- orthorhombic Bi₂ZnCaNa₂ (space group Pmc2₁): r2SCAN+rVV10 imaginary part of the dielectric constant due to interband transitions at 0.5 eV 2.6, imaginary part of the dielectric constant due to interband transitions at 0.75 eV 2.7, imaginary part of the dielectric constant due to interband transitions at 1 eV 2.9, imaginary part of the dielectric constant due to interband transitions at 1.25 eV 3.6, imaginary part of the dielectric constant due to interband transitions at 1.5 eV 4.7, imaginary part of the dielectric constant due to interband transitions at 2 eV 12
- trigonal NaGd(SO₄)₂·H₂O (space group P3₂21): r2SCAN (remark: has imaginary modes; without LO-TO splitting) highest phonon wavenumber at q = 0 (without LO–TO splitting) 3797 cm^-1
- Mg3Pt2Au (space group P4/mmm): MS0 volume per atom 16 A^3/atom
- NaTa₀.₂₅Sb₀.₇₅O₃/PbTiO₃ on a (001) SrHf₀.₂₅Ti₀.₇₅O₃ substrate: a dielectric-dependent hybrid + spin-orbit coupling (remark: this method failed a lab check: barrier for electrons) conduction-band offset (PbTiO₃ minus NaTa₀.₂₅Sb₀.₇₅O₃) 0.164 eV